When Na$_2$GeCl$_4$ (Cmmm, orthorhombic) is calculated with hybrid DFT (HSE06), the atomic volume is 26.1 Å3/atom.

We ran DFT (r2SCAN) on Au$_4$Ge (Cmmm, orthorhombic) and found that its σ$_{abs}$/V for a small spherical nanoparticle in water at λ = 400–700 nm is 25 μm²/μm³ and its σ$_{abs}$/V for a small spherical nanoparticle in water at λ = 700–1350 nm is 2.9 μm²/μm³.

We ran hybrid DFT (HSE06) on In5As4Sb (R3m) (at 2 GPa) and found that its calculated electronic band gap is 0.00 eV.

We ran SevenNet-0 (machine-learned potential) on Ag$_2$CuRu$_2$ (I4/mmm, tetragonal) and found that its Hill shear modulus is 9.00 GPa, its polycrystalline Young's modulus (Hill) is 26.38 GPa, its second-order elastic constant C$_{11}$ is 186.2 GPa, its second-order elastic constant C$_{12}$ is 98.67 GPa, its second-order elastic constant C$_{13}$ is 105.6 GPa and its second-order elastic constant C$_{33}$ is 177.6 GPa.

We ran hybrid DFT (HSE06) on the As-Be pair ($\mathrm{As_{C}}$–$\mathrm{Be_{C}}$) in C (Fd-3m, cubic) (remark: shallow levels aren't counted) and found that its highest stable charge state is 1 e and its minimum stable defect charge q is -1 e.

When Cs$_4$LaPm$_3$Se$_8$ (R-3m, rhombohedral) is calculated with r2SCAN+rVV10, the hull distance is 2 meV per atom and the crystallographic density D$_x$ is 5.27 g/cm^3.

When isoferroplatinum (FePt$_3$) is calculated with DFT (r2SCAN), the intensity reflection coefficient at 450 nm is 70 %, the intensity reflection coefficient at 550 nm is 70 %, the intensity reflection coefficient at 633 nm is 73 % and the intensity reflection coefficient at 650 nm is 73 %.

We ran DFT (r2SCAN) on RbKC$_2$O$_2$ (Cmcm, orthorhombic) (+1.5% uniaxial strain parallel to [010]) (remark: doubtful) and found that its hole effective mass (harmonic mean over directions) is 2.691 m₀.